Computed values

Q: What does r2SCAN+SOC give for BaGa₂Al₄ (Cmmm, No. 65)?
A: The cell volume (14 atoms) is 294.9 Å³ and the volume per atom is 21.06 Å³.

Q: What does r2SCAN+U give for Li₄MnAlO₆ (C2, No. 5)?
A: The cell volume is 194.9 Å³ and the number of atoms in the cell is 24.

Task: estimate the r2SCAN meta-GGA result for HfO2 (Pca21).
Answer: cell volume (12 atoms) 133.5 Å³ and volume per atom 11.13 Å³

Q: What does r2SCAN meta-GGA give for Re₃Cr₂ (P4/mmm, No. 123)?
A: The cell volume (Z = 2) is 134.0 Å³.

Q: What does r2SCAN meta-GGA give for ZnSc2S4 (Pnma)?
A: The cell volume is 579.6 Å³ and the number of atoms in the cell is 28.

Q: What does DFT (PBEsol) give for ZrInSe (P4/nmm, No. 129)?
A: The cell volume is 126.7 Å³ and the number of atoms in the cell is 6.

Q: What does PBE+D3(BJ) give for AsSb3Se3Te3 (R3m)?
A: The cell volume (hexagonal axes, 30 atoms) is 825.1 Å³.

Q: What does HSE06 hybrid DFT give for CsRbInBr₅ (Pmmm, No. 47)?
A: The cell volume is 332.8 Å³ and the number of atoms in the cell is 8.

Task: estimate the r2SCAN+rVV10 result for GdSeBr (Pmmn, No. 59).
Answer: cell volume 188.0 Å³ and number of atoms in the cell 6

Q: What does r2SCAN meta-GGA give for Sr₃Pd₂Pt₇ (R3̄m, No. 166)?
A: The cell volume (hexagonal axes) is 691.6 Å³ and the number of formula units Z is 3.

Q: What does Stillinger-Weber (force field) give for Zn₂CdTe₃ (Cmc2₁, No. 36)?
A: The cell volume is 723.6 Å³, the number of formula units Z is 4 and the volume per atom is 30.15 Å³.

Task: estimate the r2SCAN meta-GGA result for Ag₂SeS (I4̄2d, No. 122).
Answer: cell volume 385.3 Å³ and number of formula units Z 4

Task: estimate the MACE-MPA-0 (machine-learned potential) result for Li₂SnMoO₆ (R3, No. 146).
Answer: cell volume (hexagonal axes) 324.7 Å³ and number of formula units Z 3

Task: estimate the SCAN result for MgZnTe₂ (P3m1, No. 156).
Answer: cell volume 123.4 Å³, number of formula units Z 1 and volume per atom 30.85 Å³

Q: What does PBE+D4 give for Hg₂SSe (P4̄m2, No. 115)?
A: The cell volume is 111.7 Å³ and the number of formula units Z is 1.

Q: What does vdW-DF-cx give for HfS₂ (R3̄m, No. 166)?
A: The cell volume (hexagonal axes) is 200.8 Å³, the number of formula units Z is 3 and the volume per atom is 22.31 Å³.